Simulation summary

Li2MgHgN2 (R3m) by r²SCAN => volume per atom 11.7 A^3/atom